Within r2SCAN+rVV10 shifted to the HSE06 gap, KNa2AsBr6 (No. 146) is found to have an onset of direct absorption at 1 per μm of 4.09 eV, a theoretical onset above band gap of 0.02 eV, an onset of direct absorption at 10 per μm of 4.09 eV, a direct absorption at 589 nm of 0.00 per μm and an efficiency of an ideal solar cell 0.5 μm thick by direct absorption of 0.0 %.
palladium(II) fluorosulfate (P$\bar{3}$, trigonal) was studied in r2SCAN+rVV10, where its bulk modulus equals 24 GPa.
Within hybrid DFT (HSE06), HfPdCuSi$_2$ (I$\bar{4}$m2, tetragonal) is found to have a density of states within about 0.2 eV of the Fermi level of 0.204 states/eV per atom.
Within DFT (r2SCAN), TiIrPd (Cmcm, orthorhombic) is found to have an elastic constant (C11) of 316 GPa, an elastic constant (C12) of 183 GPa, an elastic constant (C13) of 232 GPa, an elastic constant (C22) of 327 GPa, an elastic constant (C23) of 169 GPa and an elastic constant (C33) of 295 GPa.